[DFT (r2SCAN)] tetragonal Zn4Au3MgSr2 [P-4m2]: width of the hyperbolic region = 0.00 eV, avg. Im ε_inter for λ from 800 to 2500 nm = 36
[DFT (r2SCAN)] tetragonal NiCoLa2C [P4/mmm]: width of the hyperbolic region = 0.00 eV, avg. Im ε_inter for λ from 800 to 2500 nm = 29
[DFT (r2SCAN)] rhombohedral Y8AsP4S3 [R-3m]: width of the hyperbolic region = 0.00 eV, avg. Im ε_inter for λ from 800 to 2500 nm = 0.87
[DFT (r2SCAN)] orthorhombic PtMgBa [Pnma]: width of the hyperbolic region = 0.00 eV, avg. Im ε_inter for λ from 800 to 2500 nm = 35
[DFT (r2SCAN)] orthorhombic IrNi3La4 [Pmm2]: width of the hyperbolic region = 0.00 eV, avg. Im ε_inter for λ from 800 to 2500 nm = 27
[DFT (r2SCAN)] tetragonal Ga4PdSr2Ge3 [P-4m2]: width of the hyperbolic region = 0.00 eV, avg. Im ε_inter for λ from 800 to 2500 nm = 35
[DFT (r2SCAN)] tetragonal Al3Ni2V [P4/mmm]: width of the hyperbolic region = 0.00 eV, avg. Im ε_inter for λ from 800 to 2500 nm = 36
[DFT (r2SCAN)] orthorhombic Pt4Ca3Si4 [Immm]: width of the hyperbolic region = 0.00 eV, avg. Im ε_inter for λ from 800 to 2500 nm = 35
[DFT (r2SCAN)] ScNiZn [Cmcm]: width of the hyperbolic region = 0.00 eV, avg. Im ε_inter for λ from 800 to 2500 nm = 30
[DFT (r2SCAN)] tetragonal In8CaLi4 [I4/mmm]: width of the hyperbolic region = 0.00 eV, avg. Im ε_inter for λ from 800 to 2500 nm = 59
[DFT (r2SCAN)] tetragonal In3ZnMg4 [P4/mmm]: width of the hyperbolic region = 0.00 eV, avg. Im ε_inter for λ from 800 to 2500 nm = 24
[DFT (r2SCAN)] tetragonal GaCoRh2 [P4/mmm]: width of the hyperbolic region = 0.00 eV, avg. Im ε_inter for λ from 800 to 2500 nm = 31
[DFT (r2SCAN)] orthorhombic Au6Mg5Sc [Immm]: width of the hyperbolic region = 0.00 eV, avg. Im ε_inter for λ from 800 to 2500 nm = 53
[DFT (r2SCAN)] tetragonal NbTi2P2 [P4/mbm]: width of the hyperbolic region = 0.00 eV, avg. Im ε_inter for λ from 800 to 2500 nm = 44
[DFT (r2SCAN)] tetragonal Zn4Pt3Rh [P4/mmm]: width of the hyperbolic region = 0.00 eV, avg. Im ε_inter for λ from 800 to 2500 nm = 27
[DFT (r2SCAN)] hexagonal AuCuLa [P-6m2]: width of the hyperbolic region = 0.00 eV, avg. Im ε_inter for λ from 800 to 2500 nm = 43
[DFT (r2SCAN)] orthorhombic Ga4Pt2MgY [Amm2]: width of the hyperbolic region = 0.00 eV, avg. Im ε_inter for λ from 800 to 2500 nm = 35
[DFT (r2SCAN)] tetragonal Rh4WMg3 [P4/mmm]: width of the hyperbolic region = 0.00 eV, avg. Im ε_inter for λ from 800 to 2500 nm = 37
[DFT (r2SCAN)] orthorhombic dinickel silicide: width of the hyperbolic region = 0.00 eV, avg. Im ε_inter for λ from 800 to 2500 nm = 30
[DFT (r2SCAN)] hexagonal Ti3C2Sb [P63/mmc]: width of the hyperbolic region = 0.00 eV, avg. Im ε_inter for λ from 800 to 2500 nm = 37
[DFT (r2SCAN)] rhombohedral Ag2Cu9La [R-3m]: width of the hyperbolic region = 0.00 eV, avg. Im ε_inter for λ from 800 to 2500 nm = 52
[DFT (r2SCAN)] monoclinic Ga3Au9La [C2/m]: width of the hyperbolic region = 0.00 eV, avg. Im ε_inter for λ from 800 to 2500 nm = 57
[DFT (r2SCAN)] orthorhombic IrZrSc2 [Cmcm]: width of the hyperbolic region = 0.00 eV, avg. Im ε_inter for λ from 800 to 2500 nm = 38
[DFT (r2SCAN)] monoclinic Sn2Ni4La3 [C2/m]: width of the hyperbolic region = 0.00 eV, avg. Im ε_inter for λ from 800 to 2500 nm = 33
[DFT (r2SCAN)] tetragonal AuRhSc2 [P4/mmm]: width of the hyperbolic region = 0.00 eV, avg. Im ε_inter for λ from 800 to 2500 nm = 18
[r²SCAN+rVV10] monoclinic Bi2Y6SbTe3 [C2/m]: width of the hyperbolic region = 0.00 eV, avg. Im ε_inter for λ from 800 to 2500 nm = 1.8
[DFT (r2SCAN)] hexagonal CuPt2Mg3La3 [P-62m]: width of the hyperbolic region = 0.00 eV, avg. Im ε_inter for λ from 800 to 2500 nm = 41
[r²SCAN+rVV10] orthorhombic Bi2RhSr [Cmcm]: width of the hyperbolic region = 0.00 eV, avg. Im ε_inter for λ from 800 to 2500 nm = 30
[DFT (r2SCAN)] La3Au2Zn [Cmmm]: width of the hyperbolic region = 0.00 eV, avg. Im ε_inter for λ from 800 to 2500 nm = 33
[DFT (r2SCAN)] tetragonal ZnPt4Sc3 [P4/mmm]: width of the hyperbolic region = 0.00 eV, avg. Im ε_inter for λ from 800 to 2500 nm = 24
[DFT (r2SCAN)] monoclinic Ni7Y3Si4 [C2/m]: width of the hyperbolic region = 0.00 eV, avg. Im ε_inter for λ from 800 to 2500 nm = 40
[DFT (r2SCAN)] Ni5Ga3 [Pbam]: width of the hyperbolic region = 0.00 eV, avg. Im ε_inter for λ from 800 to 2500 nm = 56